{"compound": "C8H7Co2O6P", "space_group": "Cc", "method": "r2SCAN+rVV10", "intralayer hole effective mass [m_e]": 5.6, "valence-band density-of-states effective mass [m_e]": 6.8, "N_V (300 K) [cm^-3]": 4.5e+20, "energy separation to the next valence band of the same spin [eV]": 0.01, "energy spacing ΔE between the α- and β-spin valence-band tops [eV]": 0.08}